Simulation summary

r2SCAN run on TaV8W3 (P3m1) finished: plasma energy = 3.24 eV, Fermi-surface rms average of vF = 3.25 ×10⁵ m/s, resistivity–mean free path product (ρλ) = 16.1 ×10⁻¹⁶ Ω m², minimum plasma frequency = 2.69 eV, maximum plasma frequency = 3.48 eV, ρ × λ (best axis) = 14.7 ×10⁻¹⁶ Ω m²
r2SCAN+rVV10 run on La6Sb3TeSe2 (C2/m, No. 12) finished: plasma energy = 3.38 eV, Fermi-surface rms average of vF = 5.85 ×10⁵ m/s, resistivity–mean free path product (ρλ) = 26.3 ×10⁻¹⁶ Ω m², minimum plasma frequency = 3.16 eV, maximum plasma frequency = 3.71 eV, ρ × λ (best axis) = 22.6 ×10⁻¹⁶ Ω m²
r2SCAN run on CaSrSi4 (P-3m1, No. 164) finished: plasma energy = 2.95 eV, Fermi-surface rms average of vF = 6.70 ×10⁵ m/s, resistivity–mean free path product (ρλ) = 39.5 ×10⁻¹⁶ Ω m², minimum plasma frequency = 2.33 eV, maximum plasma frequency = 3.21 eV, ρ × λ (best axis) = 33.3 ×10⁻¹⁶ Ω m²
r2SCAN run on Sn4AuNiSr2 (Amm2, No. 38) finished: plasma energy = 4.28 eV, Fermi-surface rms average of vF = 7.05 ×10⁵ m/s, resistivity–mean free path product (ρλ) = 19.5 ×10⁻¹⁶ Ω m², minimum plasma frequency = 3.17 eV, maximum plasma frequency = 4.80 eV, ρ × λ (best axis) = 15.2 ×10⁻¹⁶ Ω m²
r2SCAN run on IrV3Hf2 (R-3m, No. 166) finished: plasma energy = 3.12 eV, Fermi-surface rms average of vF = 3.95 ×10⁵ m/s, resistivity–mean free path product (ρλ) = 21.6 ×10⁻¹⁶ Ω m², minimum plasma frequency = 2.98 eV, maximum plasma frequency = 3.38 eV, ρ × λ (best axis) = 18.8 ×10⁻¹⁶ Ω m²
r2SCAN run on Pt14CoV (P4/mmm, No. 123) finished: plasma energy = 4.76 eV, Fermi-surface rms average of vF = 3.25 ×10⁵ m/s, resistivity–mean free path product (ρλ) = 8.07 ×10⁻¹⁶ Ω m², minimum plasma frequency = 3.99 eV, maximum plasma frequency = 5.10 eV, ρ × λ (best axis) = 7.30 ×10⁻¹⁶ Ω m²
r2SCAN run on Ga2Ag4Ca (R-3m, No. 166) finished: plasma energy = 5.77 eV, Fermi-surface rms average of vF = 8.84 ×10⁵ m/s, resistivity–mean free path product (ρλ) = 13.6 ×10⁻¹⁶ Ω m², minimum plasma frequency = 4.43 eV, maximum plasma frequency = 6.34 eV, ρ × λ (best axis) = 11.7 ×10⁻¹⁶ Ω m²
r2SCAN run on Ti2RuAl3 (P63/mmc) finished: plasma energy = 2.70 eV, Fermi-surface rms average of vF = 2.65 ×10⁵ m/s, resistivity–mean free path product (ρλ) = 19.9 ×10⁻¹⁶ Ω m², minimum plasma frequency = 1.87 eV, maximum plasma frequency = 3.87 eV, ρ × λ (best axis) = 10.5 ×10⁻¹⁶ Ω m²
r2SCAN run on Rh20Ca7B14 (Fmmm, No. 69) finished: plasma energy = 2.89 eV, Fermi-surface rms average of vF = 4.65 ×10⁵ m/s, resistivity–mean free path product (ρλ) = 28.5 ×10⁻¹⁶ Ω m², minimum plasma frequency = 2.62 eV, maximum plasma frequency = 3.20 eV, ρ × λ (best axis) = 23.7 ×10⁻¹⁶ Ω m²
r2SCAN run on GaZn2Ag4 (Cmmm, No. 65) finished: plasma energy = 6.36 eV, Fermi-surface rms average of vF = 9.40 ×10⁵ m/s, resistivity–mean free path product (ρλ) = 12.2 ×10⁻¹⁶ Ω m², minimum plasma frequency = 5.22 eV, maximum plasma frequency = 7.35 eV, ρ × λ (best axis) = 9.58 ×10⁻¹⁶ Ω m²
r2SCAN run on ThRu3C (Pm-3m) finished: plasma energy = 4.75 eV, Fermi-surface rms average of vF = 5.83 ×10⁵ m/s, resistivity–mean free path product (ρλ) = 13.5 ×10⁻¹⁶ Ω m²
r2SCAN run on AuLaCaSi3 (Fmmm, No. 69) finished: plasma energy = 3.03 eV, Fermi-surface rms average of vF = 4.15 ×10⁵ m/s, resistivity–mean free path product (ρλ) = 23.9 ×10⁻¹⁶ Ω m², minimum plasma frequency = 2.62 eV, maximum plasma frequency = 3.67 eV, ρ × λ (best axis) = 16.8 ×10⁻¹⁶ Ω m²
r2SCAN run on WNb2Sc3C6 (C2/m, No. 12) finished: plasma energy = 4.31 eV, Fermi-surface rms average of vF = 6.43 ×10⁵ m/s, resistivity–mean free path product (ρλ) = 17.2 ×10⁻¹⁶ Ω m², minimum plasma frequency = 4.21 eV, maximum plasma frequency = 4.42 eV, ρ × λ (best axis) = 16.3 ×10⁻¹⁶ Ω m²
r2SCAN run on Ti3Ho2Si4 (P41212, No. 92) finished: plasma energy = 1.71 eV, Fermi-surface rms average of vF = 1.83 ×10⁵ m/s, resistivity–mean free path product (ρλ) = 32.8 ×10⁻¹⁶ Ω m², minimum plasma frequency = 1.28 eV, maximum plasma frequency = 1.89 eV, ρ × λ (best axis) = 27.5 ×10⁻¹⁶ Ω m²
r2SCAN run on Sn4InMg (C2/m, No. 12) finished: plasma energy = 7.37 eV, Fermi-surface rms average of vF = 10.9 ×10⁵ m/s, resistivity–mean free path product (ρλ) = 10.5 ×10⁻¹⁶ Ω m², minimum plasma frequency = 6.49 eV, maximum plasma frequency = 7.84 eV, ρ × λ (best axis) = 9.38 ×10⁻¹⁶ Ω m²
r2SCAN run on Ni2W (Immm, No. 71) finished: plasma energy = 5.32 eV, Fermi-surface rms average of vF = 4.70 ×10⁵ m/s, resistivity–mean free path product (ρλ) = 9.07 ×10⁻¹⁶ Ω m², minimum plasma frequency = 3.69 eV, maximum plasma frequency = 6.98 eV, ρ × λ (best axis) = 5.77 ×10⁻¹⁶ Ω m²
r2SCAN run on AlCuScY (F-43m, No. 216) finished: plasma energy = 3.38 eV, Fermi-surface rms average of vF = 3.76 ×10⁵ m/s, resistivity–mean free path product (ρλ) = 17.0 ×10⁻¹⁶ Ω m²
r2SCAN run on Ga5Mn2Zr (I4/mmm, No. 139) finished: plasma energy = 3.78 eV, Fermi-surface rms average of vF = 5.17 ×10⁵ m/s, resistivity–mean free path product (ρλ) = 20.3 ×10⁻¹⁶ Ω m², minimum plasma frequency = 2.79 eV, maximum plasma frequency = 4.19 eV, ρ × λ (best axis) = 17.7 ×10⁻¹⁶ Ω m²
r2SCAN run on IrRuFeV (Pmmm, No. 47) finished: plasma energy = 4.45 eV, Fermi-surface rms average of vF = 4.01 ×10⁵ m/s, resistivity–mean free path product (ρλ) = 10.8 ×10⁻¹⁶ Ω m², minimum plasma frequency = 3.97 eV, maximum plasma frequency = 4.99 eV, ρ × λ (best axis) = 8.54 ×10⁻¹⁶ Ω m²
r2SCAN run on IrPtGe4 (I41/amd) finished: plasma energy = 5.05 eV, Fermi-surface rms average of vF = 8.98 ×10⁵ m/s, resistivity–mean free path product (ρλ) = 19.2 ×10⁻¹⁶ Ω m², minimum plasma frequency = 4.84 eV, maximum plasma frequency = 5.43 eV, ρ × λ (best axis) = 17.0 ×10⁻¹⁶ Ω m²
r2SCAN run on Au3PdCa2 (Pmm2, No. 25) finished: plasma energy = 4.99 eV, Fermi-surface rms average of vF = 8.29 ×10⁵ m/s, resistivity–mean free path product (ρλ) = 17.0 ×10⁻¹⁶ Ω m², minimum plasma frequency = 4.38 eV, maximum plasma frequency = 5.48 eV, ρ × λ (best axis) = 13.7 ×10⁻¹⁶ Ω m²
r2SCAN run on La8InGa2 (Immm) finished: plasma energy = 2.36 eV, Fermi-surface rms average of vF = 2.63 ×10⁵ m/s, resistivity–mean free path product (ρλ) = 24.8 ×10⁻¹⁶ Ω m², minimum plasma frequency = 2.33 eV, maximum plasma frequency = 2.38 eV, ρ × λ (best axis) = 23.9 ×10⁻¹⁶ Ω m²
r2SCAN+U run on Mn4Rb3F12 (Im-3m, No. 229) finished: plasma energy = 1.80 eV, Fermi-surface rms average of vF = 3.44 ×10⁵ m/s, resistivity–mean free path product (ρλ) = 52.9 ×10⁻¹⁶ Ω m², degree of transport spin polarisation = 100 %
r2SCAN+rVV10 run on TiSc3Ag3Te8 (R-3m, No. 166) finished: plasma energy = 0.49 eV, Fermi-surface rms average of vF = 2.33 ×10⁵ m/s, resistivity–mean free path product (ρλ) = 559 ×10⁻¹⁶ Ω m², minimum plasma frequency = 0.29 eV, maximum plasma frequency = 0.57 eV, ρ × λ (best axis) = 455 ×10⁻¹⁶ Ω m²